DFT results

r2SCAN predicts that Ra4PtGa2 (space group P-3m1, trigonal) has a net moment of 0.00 μB/formula unit.
r²SCAN+rVV10 predicts that BeAl2Ge2As4 (space group R-3m, rhombohedral) has a total magnetic moment per formula unit of 0.00 Bohr magnetons.
r2SCAN gives MnZn4Ga8 (space group Immm, orthorhombic) (remark: another spin order may be lower) a magnetic moment of 3.0 μB/formula unit.
r²SCAN+U predicts that Ba2BiFeO6 (space group Fm-3m, cubic) has a total magnetic moment of 0.00 μB per formula unit.
RPBE predicts that calcite-type CoCO3 (remark: in its own antiferromagnetic order) has a magnetic moment of 0.00 μB/formula unit.
r2SCAN gives Ba4Al5Si3 (space group P-6m2) a total magnetic moment per formula unit of 0.00 μB.
r²SCAN+rVV10 predicts that Li4YbAs2 (space group R-3m) (remark: the magnetic order is undecided) has a magnetic moment of 0.08 μB/formula unit.
BLYP predicts that Ti2WCo (space group Cmmm, orthorhombic) has a magnetic moment of 0.02 μB per formula unit.
HSE06 gives Hf4CoPd (space group P4/mmm, tetragonal) (remark: another spin order may be lower) a total magnetic moment per formula unit of 0.61 μB.
B3LYP gives CuMg2GaS4 (space group I-42m, tetragonal) a net magnetic moment of 0.00 μB per formula unit.
r2SCAN predicts that Li3BiZn2O6 (space group C2/m, monoclinic) has a magnetic moment of 0.00 μB per formula unit.
rev-vdW-DF2 gives Rb2NaGaAs2 (space group Ibam, orthorhombic) a net moment per formula unit of 0.00 μB.
PBEsol predicts that ErAuCu4 (space group F-43m) (remark: other calculations of this phase find no net moment) has a total magnetic moment of 2.48 μB/formula unit.
r2SCAN predicts that AgMgAlF6 (space group Pmma, orthorhombic) has a total spin moment per formula unit of 0.00 μB.
MS2 predicts that MgCoO2 (space group Pmmm, orthorhombic) has a magnetic moment of 0.00 μB per formula unit.
PBEsol predicts that Co2N3 (space group P-3m1, trigonal) (remark: another spin order may be lower) has a total magnetic moment of 0.80 μB per formula unit.
PBEsol predicts that KSiTe2 (space group P-42_1c, tetragonal) has a magnetic moment of 0.00 μB per formula unit.
r2SCAN gives LiPd4Bi (space group C2/m, monoclinic) a total magnetic moment of 0.00 μB/formula unit.
r²SCAN+rVV10 predicts that HfZr2N4 (space group Pnma) has a total spin moment of 0.00 μB per formula unit.
r2SCAN gives Y12MgNi6 (space group Im-3, cubic) a total magnetic moment of 1.75 μB/formula unit.
r2SCAN predicts that Na5Hg2 (space group Ibam, orthorhombic) has a net moment per formula unit of 0.00 μB.
r2SCAN predicts that rhombohedral perovskite PrAlO3 (remark: 4f moments left out) has a total magnetic moment per formula unit of 0.00 Bohr magnetons.
r2SCAN predicts that La2Cu2Al (space group C2/c, monoclinic) has a total spin moment per formula unit of 0.00 μB.
r2SCAN predicts that ZrCo2In (space group Fm-3m, cubic) (remark: other calculations of this phase find no net moment) has a total magnetic moment per formula unit of 1.18 Bohr magnetons.
r²SCAN+D4 predicts that As5Te7I (space group Cm) has a magnetic moment of 0.00 μB per formula unit.
PBE gives ZrFeGe2 (space group Immm, orthorhombic) (remark: another spin order may be lower) a net moment per formula unit of 1.31 μB.
PBEsol gives η-Zr3Zn3O a magnetic moment of 0.00 μB/formula unit.
LDA gives Mn3PtZn4 (space group Cmmm) (remark: another spin order may be lower) a total spin moment per formula unit of 8.64 μB.
HSEsol predicts that Fe4Ir2GaGe (space group P-4m2, tetragonal) has a total magnetic moment of 12.64 μB per formula unit.
rev-vdW-DF2 gives baddeleyite-type NbON (space group P2_1/c, monoclinic) a total spin moment per formula unit of 0.00 μB.
PBEsol+SOC predicts that Co5IrNi3 (space group P31m, trigonal) (remark: another spin order may be lower) has a total spin moment of 10.26 μB per formula unit.
r2SCAN gives PtAu2Fe4 (space group Cmmm) (remark: another spin order may be lower) a magnetic moment per formula unit of 12.16 μB.